Simulation summary

r2SCAN, for the best-conducting or the mean polarisation run on Mg3Zr12N16 (R-3m) finished: energy of the first plasmon for the polarisation of highest conductivity or averaged over polarisations = 0.77 eV
r2SCAN, for the best-conducting or the mean polarisation run on MgZr2N3 (I4_1/amd) finished: energy of the first plasmon for the polarisation of highest conductivity or averaged over polarisations = 1.88 eV
r2SCAN, for the best-conducting or the mean polarisation run on ScFeAl (Cmcm) (remark: above a zero of ε1 at 5.93 eV that is too damped to count) finished: energy of the first plasmon for the polarisation of highest conductivity or averaged over polarisations = 15.78 eV
r2SCAN, for the best-conducting or the mean polarisation run on MnSn2Sb3Te2 (R-3m) (remark: above a zero of ε1 at 0.64 eV that is too damped to count) finished: energy of the first plasmon for the polarisation of highest conductivity or averaged over polarisations = 15.21 eV